{"compound": "tetragonal Pb4SSe2Te", "space_group": "I-4m2, tetragonal", "method": "r2SCAN meta-GGA", "conventional cell volume (16 atoms) [Å³]": 484.2, "volume per atom [Å³]": 30.26}
{"compound": "tetragonal Al4GaSb5", "space_group": "I-4, tetragonal", "method": "r2SCAN meta-GGA", "conventional cell volume [Å³]": 586.8, "number of atoms in the cell": 20, "volume per atom [Å³]": 29.34}
{"compound": "hexagonal Cu2Ta", "space_group": "P63/mmc, hexagonal", "method": "DFT (PBEsol)", "conventional cell volume [Å³]": 81.82, "number of formula units Z": 2, "volume per atom [Å³]": 13.64}
{"compound": "zinc-blende ZnS", "method": "Stillinger-Weber (force field)", "conventional cell volume [Å³]": 158.0, "number of atoms in the cell": 8}
{"compound": "CsCl-type HfRu", "method": "DFT (PBE)", "conventional cell volume [Å³]": 34.24, "number of atoms in the cell": 2, "volume per atom [Å³]": 17.12}
{"compound": "orthorhombic GeRu2", "space_group": "Immm, orthorhombic", "method": "AM05", "conventional cell volume (6 atoms) [Å³]": 84.38}
{"compound": "cubic AlPt3", "space_group": "Pm-3m, cubic", "method": "WC", "conventional cell volume [Å³]": 58.68, "number of atoms in the cell": 4}
{"compound": "hexagonal CaGeHSc", "space_group": "P-6m2, hexagonal", "method": "DFT-LDA", "conventional cell volume (Z = 1) [Å³]": 72.32}